Computed values

crystal; space group; case; theory; remark; result
WO₃; R-3c, rhombohedral; -; r2SCAN; -; net magnetization 0.00 μ_B/atom
ZnInF₃; Cmcm, orthorhombic; -; r²SCAN+rVV10; -; "monolayer ionization energy 4.57 eV; monolayer electron affinity χ 4.03 eV; layer thickness between outermost atomic planes 5.02 Å; interlayer distance in the bulk crystal 6.02 Å; minimum interatomic separation between neighbouring layers 3.17 Å"
MgTi₃Ir₄; R-3m, rhombohedral; Mössbauer hyperfine parameters of 193Ir; r2SCAN; -; average isomer shift relative to Ir metal 1.02 mm/s
MnNi3Cu4; C2/m; -; r2SCAN; -; 46 component of the elastic stiffness tensor in Voigt notation 0.1 GPa
SrNpBr₆; R-3, rhombohedral; -; r²SCAN+U; -; "spin splitting between the valence band edges 0.24 eV; spin splitting between the conduction band edges 0.86 eV"
CsInF₄·2H₂O; C2/c, monoclinic; -; r2SCAN; -; "11 component of the elastic stiffness tensor in Voigt notation 54.1 GPa; 12 component of the elastic stiffness tensor in Voigt notation 22.5 GPa; 13 component of the elastic stiffness tensor in Voigt notation 24.8 GPa; 22 component of the elastic stiffness tensor in Voigt notation 32.4 GPa; 23 component of the elastic stiffness tensor in Voigt notation 13.6 GPa; 33 component of the elastic stiffness tensor in Voigt notation 36.2 GPa"
ordered Ga₀.₅Al₀.₅P; P-4m2, tetragonal; silicon atom occupying an aluminum lattice site (Si_Al); DD-RSH-CAM; -; "(+1/0) level relative to the valence band maximum 2.33 eV; (+1/0) level's depth below the conduction band minimum 0.07 eV"
Hg₂P₂Se₆; C2/c, monoclinic; -; r²SCAN + SOC; -; "hole-band spin splitting 0.00 meV; VB spin-splitting coefficient α 0.00 eV Å; conduction-band spin splitting Δ_c 0.00 meV; k-linear conduction-band spin-splitting coefficient 0.00 eV Å"
double perovskite Ba₂YSbO₆; -; zirconium atom occupying an yttrium lattice site (Zr_Y), in the growth that favours it most; r²SCAN with HSE06 band edges; -; "formation energy E_f of the defect with charge +1 for a Fermi level at the top of the valence band -3.04 eV; formation energy E_f of the defect with charge -1 for a Fermi level at the top of the valence band 6.10 eV"
Mg₃IrIn₃; P6₃/mmc, hexagonal; -; r2SCAN; -; "abs(C_Q) for In 122 MHz; position of the highest-frequency peak in the indium NQR spectrum 20.0 MHz"
FeCo₆; C2/m, monoclinic; Sb at infinite dilution; r2SCAN; -; "enthalpy of dissolution per Sb atom 1.23 eV; heat of solution of antimony at its solubility limit 1.42 eV; ΔV_rel(Sb) 8.5 Å3"
BaSr2NiO4; C2/c; -; HSE06; -; "cell length a 11.56 Å; b 7.644 Å; c-axis lattice parameter 6.769 Å; mass density 5.474 g/cm^3; average nearest-neighbor distance 2.214 Å; ∠(a, c) of the conventional cell 118.0 degrees"
Sr2NdCu2GaO7; Ima2; -; r2SCAN; 4f levels left out; "formation energy relative to the convex hull 0.0 meV/atom; mass density 6.04 g/cm^3; net magnetic moment excluding 4f moments 0.00 μB per formula unit"
ordered Sr₀.₅Ca₀.₅AgAs; P-3m1, trigonal; -; r2SCAN; -; "one-dimensional r.m.s. amplitude of vibration of strontium atoms at 298 K 0.104 Å; one-dimensional r.m.s. amplitude of vibration of calcium atoms at 298 K 0.113 Å; one-dimensional r.m.s. amplitude of vibration of silver atoms at 298 K 0.121 Å; one-dimensional r.m.s. amplitude of vibration of arsenic atoms at 298 K 0.107 Å"
Ir₂CuSn₄; R-3m, rhombohedral; -; r2SCAN; -; theoretical E_g^SOC 0.00 eV
SrAg₂GaF₈; P2/m, monoclinic; -; r2SCAN; -; heat of formation -2.52 eV atom⁻¹